Calculated properties

According to r²SCAN+rVV10, harmonic, TaCuRb2Te2Se2 (#43) has a ratio of the lowest phonon gap's upper edge to its lower (1 if there is no gap) by r2SCAN of 1.21, a zero-point energy by r2SCAN of 20.6 meV per atom and a vibrational entropy at 298 K by r2SCAN of 373.6 J/(mol K).

According to DFT-r2SCAN, Sr2PdPt3As4 (P-4m2) has an energy above hull of 54 meV/atom, a cohesive energy of 4.48 eV/atom, a states at Fermi level of 0.59 per eV per atom, an unenhanced Sommerfeld coefficient of 13.8 mJ/(mol K²), a density of 9.69 g/cm³ and a formation energy with spin-orbit coupling of -0.846 eV/atom.

According to PET-MAD, harmonic, on a structure that the potential relaxed and DFT didn't, TiGa3O6 (#12) has a ratio of the lowest phonon gap's upper edge to its lower (1 if there is no gap) by a learned potential of 1, a zero-point energy by a learned potential of 69.5 meV per atom and a vibrational entropy at 298 K by a learned potential of 182 J/(mol K).

At the DFT-r2SCAN level, Sn3InAg (#12) shows an energy above hull of 169 meV/atom, a cohesive energy of 2.87 eV/atom, a states at Fermi level of 0.42 per eV per atom, an unenhanced Sommerfeld coefficient of 4.95 mJ/(mol K²), a density of 7.33 g/cm³ and a formation energy with spin-orbit coupling of 0.148 eV/atom.

At the PBEsol+DMFT level, a (11-20)-oriented film of GaVO2 (thickness ≈ 8 Å, indices referred to the ordered cell) shows an electronic heat capacity coefficient γ of 3.744 mJ/(mol K²).

At the r²SCAN+rVV10 level, Ca2O2Br3 (#12) shows a vibrational entropy (50 K) of 37.1 J/(mol K), a vibrational entropy (100 K) of 100.1 J/(mol K), a vibrational entropy (200 K) of 192.5 J/(mol K), a vibrational entropy (298 K) of 253.4 J/(mol K), a vibrational entropy (600 K) of 367.5 J/(mol K) and a vibrational entropy (1000 K) of 455.0 J/(mol K).

At the r²SCAN, harmonic, at constant volume level, YCoGa3Ge (Cmcm) (element: Ga) shows a harmonic heat capacity at 298 K by r2SCAN of 141.6 J/(mol K).

At the DFT-r2SCAN level, In9Mn2 (#14) shows an energy above hull of 47 meV/atom, a cohesive energy of 2.54 eV/atom, a states at Fermi level of 0.52 per eV per atom, an unenhanced Sommerfeld coefficient of 13.6 mJ/(mol K²) and a density of 7.30 g/cm³.

At the PBEsol+DMFT level, Nb7Cr (I4/mmm) shows an electronic heat capacity coefficient γ of 29.128 mJ/(mol K²).

At the PBEsol+DMFT level, Cu3Ni3Co (#160) shows an electronic heat capacity coefficient γ of 81.55 mJ/(mol K²).

According to DFT-r2SCAN, GaZn6Mg (#25) has an energy above hull of 86 meV/atom, a cohesive energy of 1.65 eV/atom, a states at Fermi level of 0.24 per eV per atom, an unenhanced Sommerfeld coefficient of 4.56 mJ/(mol K²) and a density of 6.30 g/cm³.

At the r²SCAN+rVV10 level, a-Hf-Si-O-N (cation ratio Hf:Si = 54:46, N/(N+O) = 0.5) (remark: a learned potential made the glass) shows a vibrational entropy at 300 K of 2.01 k_B per atom and a zero-point energy of 86.6 meV/atom.

According to PBEsol+DMFT, Ag2Co5Ir (#38) (under uniaxial strain of +1% in the [001] direction, other dimensions fixed) has an electronic heat capacity coefficient γ of 273.44 mJ/(mol K²).

At the DFT-r2SCAN level, CrPrGe3 (#194) shows an energy above hull of 46 meV/atom, a states at Fermi level of 0.24 per eV per atom, an unenhanced Sommerfeld coefficient of 2.90 mJ/(mol K²), a density of 7.00 g/cm³ and a net moment without 4f moments of 0.00 μB per formula unit.

At the DFT-r2SCAN level, B1 magnesium selenide (MgSe) shows a mean linear thermal expansion coefficient at 300 K of 16.86 10⁻⁶/K, a mean Grüneisen parameter at 300 K of 1.777, a heat capacity at constant pressure at 300 K of 48.26 J/(mol K) and an entropy at 298.15 K of 65.26 J/(mol K). In experiments on MgSe (Fm-3m), the heat capacity is 47.98 J/(mol K) (rock salt, 298 K) and the standard entropy is 62.76 J/(mol K) (rock salt, 298 K).

According to DFT-r2SCAN, Al3Sr4Si (#25) has an energy above hull of 51 meV/atom, a cohesive energy of 3.13 eV/atom, a states at Fermi level of 0.68 per eV per atom, an unenhanced Sommerfeld coefficient of 12.88 mJ/(mol K²) and a density of 2.97 g/cm³.